| Compound | Functional | Shortest interatomic distance across the interface [Å] | Dipole potential step across the interface [eV] |
|---|---|---|---|
| P21/m ZrTe3(10-1) on F-43m GaN(110) | r²SCAN+rVV10 | 2.15 | -0.26 |
| monoclinic MoTe₂ (001) deposited on tetragonal AuI (001) | r²SCAN+rVV10 | 3.75 | 0.07 |
| monoclinic CuAl (001) deposited on rhombohedral InSe (0001) | r²SCAN+rVV10 | 2.44 | 0.10 |
| Fm-3m ScSe(100) on Fm-3m Li2O(111) | r²SCAN+rVV10 | 2.01 | 2.63 |
| P6/mmm LaCu2(0001) on P21/m V2O5(001) | r²SCAN+rVV10 | 2.31 | -4.25 |
| delafossite PtCoO₂ (01-12) deposited on rhombohedral NaInSe₂ (10-14) | r²SCAN+rVV10 | 2.23 | 1.01 |
| B2 ThTe (110) deposited on cubic CdSe (110) | r²SCAN+rVV10 | 2.90 | -1.82 |
| orthorhombic Ti₃B₄ (001) deposited on orthorhombic YF₃ (010) | r²SCAN+rVV10 | 2.08 | 1.11 |